Simulation summary

At the a dielectric-dependent hybrid+SOC level, PbTi0.75Sn0.25O3/Na0.5K0.5SbO3, strained to Na0.5K0.5SbO3 (001) shows a valence band offset (PbTi0.75Sn0.25O3 relative to Na0.5K0.5SbO3) of 1.728 eV, a computed band gap of PbTi0.75Sn0.25O3 of 2.536 eV and a computed band gap of Na0.5K0.5SbO3 of 2.577 eV.
At the a dielectric-dependent hybrid+SOC level, Pb0.5Ca0.5TiO3/KNb0.5Ta0.5O3, strained to KNb0.5Ta0.5O3 (001) shows a valence band offset (Pb0.5Ca0.5TiO3 relative to KNb0.5Ta0.5O3) of 1.257 eV, a computed band gap of Pb0.5Ca0.5TiO3 of 2.355 eV and a computed band gap of KNb0.5Ta0.5O3 of 3.288 eV.
According to HSE06+SOC, Ga0.8125Al0.1875As/Ge, strained to Ge (110) has a valence band offset (Ga0.8125Al0.1875As relative to Ge) of -0.720 eV, a computed band gap of Ga0.8125Al0.1875As of 1.54 eV and a computed band gap of Ge of 0.716 eV.
At the HSE06+SOC level, InSb0.125As0.875/InSb0.3125P0.6875, strained to InSb0.125As0.875 (001) shows a valence band offset (InSb0.125As0.875 relative to InSb0.3125P0.6875) of -0.018 eV and a computed band gap of InSb0.125As0.875 of 0.130 eV.
At the a dielectric-dependent hybrid+SOC level, SrZr0.25Hf0.75O3/LaScO3 on SrZrO3(001) shows a valence band offset (SrZr0.25Hf0.75O3 relative to LaScO3) of -0.504 eV, a computed band gap of SrZr0.25Hf0.75O3 of 6.261 eV and a computed band gap of LaScO3 of 6.090 eV.
At the a dielectric-dependent hybrid+SOC level, Y0.5Bi0.5Sc0.5In0.5O3/AgTaO3, strained to AgTaO3 (001) shows a valence band offset (Y0.5Bi0.5Sc0.5In0.5O3 relative to AgTaO3) of 0.359 eV, a computed band gap of Y0.5Bi0.5Sc0.5In0.5O3 of 4.333 eV and a computed band gap of AgTaO3 of 3.324 eV.
According to a dielectric-dependent hybrid+SOC, PbTi0.25Zr0.75O3/BaZrO3, strained to BaZrO3 (001) has a valence band offset (PbTi0.25Zr0.75O3 relative to BaZrO3) of 0.900 eV, a computed band gap of PbTi0.25Zr0.75O3 of 3.18 eV and a computed band gap of BaZrO3 of 5.16 eV.
According to a dielectric-dependent hybrid+SOC, Y0.5La0.5ScO3/SrSnO3, strained to Sr0.5Pb0.5HfO3 (001) has a valence band offset (Y0.5La0.5ScO3 relative to SrSnO3) of 0.705 eV, a computed band gap of Y0.5La0.5ScO3 of 6.06 eV and a computed band gap of SrSnO3 of 4.06 eV.
According to HSE06+SOC, Cd0.125Mg0.875S/Ge on Ge(110) has a valence band offset (Cd0.125Mg0.875S relative to Ge) of -2.986 eV, a computed band gap of Cd0.125Mg0.875S of 4.055 eV and a computed band gap of Ge of 0.716 eV.
At the HSE06+SOC level, GaAs/AlSb0.1875P0.8125, strained to GaAs (001) shows a valence band offset (GaAs relative to AlSb0.1875P0.8125) of 0.449 eV, a computed band gap of GaAs of 1.304 eV and a computed band gap of AlSb0.1875P0.8125 of 1.522 eV.
At the a dielectric-dependent hybrid+SOC level, Pb0.5Ba0.5HfO3/LaScO3, strained to Pb0.5Ba0.5HfO3 (001) shows a valence band offset (Pb0.5Ba0.5HfO3 relative to LaScO3) of 0.311 eV, a computed band gap of Pb0.5Ba0.5HfO3 of 4.485 eV and a computed band gap of LaScO3 of 6.013 eV.
At the HSE06+SOC level, AlAs0.8125P0.1875/In0.4375Al0.5625P on AlAs(001) shows a valence band offset (AlAs0.8125P0.1875 relative to In0.4375Al0.5625P) of 0.198 eV, a computed band gap of AlAs0.8125P0.1875 of 1.939 eV and a computed band gap of In0.4375Al0.5625P of 2.153 eV.
According to a dielectric-dependent hybrid+SOC, BaZrO3/BiY0.75Lu0.25O3, strained to BaZrO3 (001) has a valence band offset (BaZrO3 relative to BiY0.75Lu0.25O3) of -1.131 eV, a computed band gap of BaZrO3 of 5.163 eV and a computed band gap of BiY0.75Lu0.25O3 of 3.613 eV.
At the a dielectric-dependent hybrid+SOC level, KNbO3/KSb0.5Nb0.5O3, strained to NaNbO3 (001) shows a valence band offset (KNbO3 relative to KSb0.5Nb0.5O3) of 0.572 eV, a computed band gap of KNbO3 of 2.996 eV and a computed band gap of KSb0.5Nb0.5O3 of 5.080 eV.
According to HSE06+SOC, Si0.75Ge0.15625Sn0.09375/Ge, strained to Si0.34375Ge0.65625 (001) has a valence band offset (Si0.75Ge0.15625Sn0.09375 relative to Ge) of -0.488 eV, a computed band gap of Si0.75Ge0.15625Sn0.09375 of 0.811 eV and a computed band gap of Ge of 0.697 eV.
At the a dielectric-dependent hybrid+SOC level, CaTi0.25Sn0.75O3/LaSc0.25Ga0.75O3, strained to LaSc0.25Ga0.75O3 (001) shows a valence band offset (CaTi0.25Sn0.75O3 relative to LaSc0.25Ga0.75O3) of -0.369 eV, a computed band gap of CaTi0.25Sn0.75O3 of 5.523 eV and a computed band gap of LaSc0.25Ga0.75O3 of 6.467 eV.
According to HSE06+SOC, GaSb/In0.4375Al0.375Ga0.1875As0.4375Sb0.5625, strained to GaSb (001) has a valence band offset (GaSb relative to In0.4375Al0.375Ga0.1875As0.4375Sb0.5625) of 0.359 eV, a computed band gap of GaSb of 0.589 eV and a computed band gap of In0.4375Al0.375Ga0.1875As0.4375Sb0.5625 of 0.811 eV.
At the HSE06+SOC level, GaN/Ga0.5Al0.5N, strained to GaN (0001) (remark: this method failed a lab check: barrier for holes) shows a valence band offset (GaN relative to Ga0.5Al0.5N) of 0.340 eV.
According to a dielectric-dependent hybrid+SOC, β-Al0.25In0.25Ga1.5O3/β-In0.5Al1.5O3, strained to β-Al0.25In0.25Ga1.5O3 (−201) (remark: this method failed a lab check: barrier for holes) has a valence band offset (β-Al0.25In0.25Ga1.5O3 relative to β-In0.5Al1.5O3) of 0.216 eV.
According to a dielectric-dependent hybrid+SOC, SrHfO3/Pb0.5Ba0.5SnO3, strained to La0.5Bi0.5Al0.25In0.75O3 (001) has a valence band offset (SrHfO3 relative to Pb0.5Ba0.5SnO3) of -0.495 eV, a computed band gap of SrHfO3 of 6.360 eV and a computed band gap of Pb0.5Ba0.5SnO3 of 3.129 eV.
At the a dielectric-dependent hybrid+SOC level, KNbO3/PbHf0.75Zr0.25O3, strained to KNbO3 (001) shows a valence band offset (KNbO3 relative to PbHf0.75Zr0.25O3) of -0.757 eV, a computed band gap of KNbO3 of 2.889 eV and a computed band gap of PbHf0.75Zr0.25O3 of 2.896 eV.
At the HSE06+SOC level, GaSb/Cd0.8125Mg0.1875S0.4375Se0.5625, strained to GaSb (110) shows a valence band offset (GaSb relative to Cd0.8125Mg0.1875S0.4375Se0.5625) of 1.79 eV, a computed band gap of GaSb of 0.593 eV and a computed band gap of Cd0.8125Mg0.1875S0.4375Se0.5625 of 1.81 eV.
At the HSE06+SOC level, In0.25Al0.125Ga0.625N/Ga0.3125Al0.6875N, strained to GaN (0001) (remark: this method failed a lab check: barrier for holes) shows a valence band offset (In0.25Al0.125Ga0.625N relative to Ga0.3125Al0.6875N) of 0.617 eV.
According to a dielectric-dependent hybrid+SOC, β-Al0.25In0.5Ga1.25O3/β-Ga1.75Al0.25O3, strained to β-Al0.75In0.5Ga0.75O3 (010) (remark: this method failed a lab check: barrier for holes) has a valence band offset (β-Al0.25In0.5Ga1.25O3 relative to β-Ga1.75Al0.25O3) of 0.0652 eV.